compound  space group  system  theory  remark  result
PtCoO₂  R3̄m  nickel substituting for cobalt, 25% Ni doping  r2SCAN+rVV10  -  spin polarisation near the Fermi level 48.06 %; net spin moment of the cell 1.425 μB; largest spin moment on one atom 1.321 μB
TiTaV2O6  R3  Mo substituting for V (site 1 of 2), 1 in 8  r2SCAN+rVV10  -  spin polarisation near the Fermi level -23.57 %; net spin moment of the cell 19 μB; largest spin moment on one atom 2.147 μB
CrRu₅Si₄  P4/mmm  -  optB88-vdW  not the ground state; doubtful  spin polarisation near the Fermi level 29.80 %
Na2TiCrSe4  P2/m  -  optB88-vdW  -  spin polarisation near the Fermi level 95.26 %; largest spin moment on one atom 3.169 μB